At the r²SCAN level, Ga4 Ir1 O12 Y3 (space group Ia-3) shows a unit cell volume of 1885 Å³ and a number of formula units Z of 8.

At the PBEsol level, Ag2 Ge1 S4 Zn1 (space group Pc) shows a cell volume V of 334.1 Å³ and a number of atoms in the cell of 16.

According to r²SCAN, Cd1 Ge2 Na2 S6 (space group Cc) has a unit-cell volume of 1073 Å³ and a number of formula units Z of 4.

At the SOGGA level, N3 Ta1 Zr2 (space group Immm) shows a cell volume (12 atoms) of 134.7 Å³.

According to r²SCAN, Ge1 O6 Ru2 (space group P2_1/c) has a unit cell volume of 182.9 Å³ and a number of atoms in the cell of 18.

According to revTPSS, Mg2Si (space group Fm-3m) has a unit cell volume (12 atoms) of 254.9 Å³.

At the r²SCAN level, As2 La1 Pd4 (space group Cmmm) shows a volume of the conventional unit cell of 256.9 Å³ and a number of formula units Z of 2.

At the r2SCAN+SOC level, Pd3 Zn1 (space group Pmmm) shows a cell volume of 58.10 Å³ and a number of formula units Z of 1.

According to HSEsol, Mg1 O5 Te2 (space group Pbcn) has a unit-cell volume of 452.5 Å³ and a number of atoms in the cell of 32.

According to HSE06, C3 Ca2 (space group Pnnm) has a unit cell volume of 171.5 Å³, a number of formula units Z of 2 and a volume per atom of 17.15 Å³.

At the PBE level, Co1 Fe2 P1 (space group I-4) shows a unit cell volume (Z = 8) of 354.9 Å³.

According to RPBE, K1 O6 Te2 Y1 (space group Pnma) has a volume of the unit cell of 814.8 Å³, a number of formula units Z of 4 and a volume per atom of 20.37 Å³.

At the r²SCAN level, Ge2 Pb1 Se8 Sr3 (space group C2) shows a cell volume V of 818.5 Å³, a number of atoms in the cell of 28 and a volume per atom of 29.23 Å³.

At the PET-OMat-S (machine-learned potential) level, CuAl3 (space group R-3m) shows a unit cell volume (hexagonal axes, 12 atoms) of 180.5 Å³.

According to r²SCAN, Bi1 Cd1 Ga1 Te1 (space group R3m) has a unit cell volume (hexagonal axes, 12 atoms) of 403.0 Å³.

At the BEEF-vdW level, Hf1 Se1 Te1 (space group P3m1) shows a unit cell volume of 270.0 Å³, a number of atoms in the cell of 9 and a volume per atom of 30.00 Å³.

At the r2SCAN+rVV10 level, tin(II) selenide (space group Cmcm) shows a cell volume (Z = 8) of 436.0 Å³.

At the EAM (force field) level, Ta (space group Pm-3n) shows a unit cell volume (8 atoms) of 146.1 Å³.

According to PBEsol, La6 P1 S5 (space group C2/m) has a unit cell volume (Z = 2) of 596.2 Å³ and a volume per atom of 24.84 Å³.

At the PBEsol level, Al1 In1 Mg2 (space group P2/m) shows a unit cell volume of 84.49 Å³, a number of formula units Z of 1 and a volume per atom of 21.12 Å³.

At the r2SCAN+SOC level, Ag4Au2TaNbSe4S4 (space group Pmm2) shows a unit cell volume of 448.4 Å³ and a number of atoms in the cell of 16.

According to r2SCAN+rVV10, Ba6 Ge1 O2 (space group C2/m) has a unit cell volume (Z = 2) of 681.5 Å³.

At the r²SCAN level, ilmenite silver antimonate shows a cell volume (hexagonal axes) of 414.3 Å³ and a number of formula units Z of 6.

According to SevenNet-l3i5 (machine-learned potential), N4 Nb1 Ru2 Ta1 (space group P3m1) (remark: doubtful: it relaxed to a cell whose proportions differ from the given one's by over 8%) has a cell volume of 100.6 Å³, a number of formula units Z of 1 and a volume per atom of 12.57 Å³.